Calculated properties

Calculations on Bi<sub>2</sub>SeS<sub>2</sub> (R3m, rhombohedral) with r²SCAN yield a unit-cell volume (hexagonal axes) of 423.6 Å³ and a number of formula units Z of 3.
With r²SCAN, we obtain for Zr2TiN (P63/mmc) a unit-cell volume of 134.6 Å³ and a number of formula units Z of 2.
Calculations on RbNaMg2Bi2 (P4mm) with SCAN yield a unit-cell volume of 202.2 Å³ and a number of formula units Z of 1.
With TPSS, we obtain for LaCuPdAu (Pmmm, orthorhombic) a unit-cell volume of 78.80 Å³ and a number of atoms in the cell of 4.
With PBE0-1/3, we obtain for Co<sub>4</sub>AsP<sub>3</sub>SeS<sub>3</sub> (R3, rhombohedral) a unit-cell volume (hexagonal axes) of 493.4 Å³ and a number of formula units Z of 3.
Calculations on Mn<sub>2</sub>YNbO<sub>6</sub> (Cc, monoclinic) with r²SCAN yield a unit-cell volume (Z = 4) of 539.2 Å³.
With PET-OMat-S (machine-learned potential), we obtain for NaNCO (R3m, rhombohedral) a unit-cell volume (hexagonal axes) of 177.9 Å³ and a number of formula units Z of 3.
Calculations on CdSnO2 (P4/mmm) with RPBE yield a unit-cell volume of 62.93 Å³ and a number of atoms in the cell of 4.
With MACE-MPA-0+D3(BJ) (machine-learned potential), we obtain for Zr<sub>2</sub>TiS<sub>3</sub>H<sub>3</sub>Br<sub>3</sub> (Cm, monoclinic) a unit-cell volume (Z = 2) of 430.4 Å³.
Calculations on Ag<sub>2</sub>CdSiS<sub>2</sub>Te<sub>2</sub> (Fmm2, orthorhombic) with LDA yield a unit-cell volume of 809.3 Å³ and a number of atoms in the cell of 32.
Calculations on KCa<sub>6</sub>O<sub>6</sub>(O<sub>2</sub>) (P2<sub>1</sub>/m, monoclinic) with r²SCAN yield a unit-cell volume (60 atoms) of 911.4 Å³.
Calculations on Li<sub>4</sub>Cd<sub>2</sub>CS<sub>2</sub> (P4/mmm, tetragonal) with r²SCAN yield a unit-cell volume of 140.1 Å³ and a number of atoms in the cell of 9.